First-principles data

Calculations on V4WIr5 [P4/mmm] with r²SCAN yield an imaginary dielectric function ε_2 (interband only) at 0.5 eV of 30, an imaginary dielectric function ε_2 (interband only) at 0.75 eV of 23, an imaginary dielectric function ε_2 (interband only) at 1 eV of 23, an imaginary dielectric function ε_2 (interband only) at 1.25 eV of 27, an imaginary dielectric function ε_2 (interband only) at 1.5 eV of 28 and an imaginary dielectric function ε_2 (interband only) at 2 eV of 32.

With r²SCAN, we obtain for TbPtSn [Pnma] an imaginary dielectric function ε_2 (interband only) at 3 eV of 11 and an imaginary dielectric function ε_2 (interband only) at 5 eV of 9.4.

Calculations on SrLaRu2Si2 [P4mm] with r²SCAN yield an imaginary dielectric function ε_2 (interband only) at 0.5 eV of 22, an imaginary dielectric function ε_2 (interband only) at 0.75 eV of 16, an imaginary dielectric function ε_2 (interband only) at 1 eV of 21, an imaginary dielectric function ε_2 (interband only) at 1.25 eV of 19, an imaginary dielectric function ε_2 (interband only) at 1.5 eV of 19 and an imaginary dielectric function ε_2 (interband only) at 2 eV of 15.

Calculations on ScTaRu [I4/mmm] with r²SCAN yield an imaginary dielectric function ε_2 (interband only) at 0.5 eV of 28, an imaginary dielectric function ε_2 (interband only) at 0.75 eV of 23, an imaginary dielectric function ε_2 (interband only) at 1 eV of 30, an imaginary dielectric function ε_2 (interband only) at 1.25 eV of 26, an imaginary dielectric function ε_2 (interband only) at 1.5 eV of 28 and an imaginary dielectric function ε_2 (interband only) at 2 eV of 24.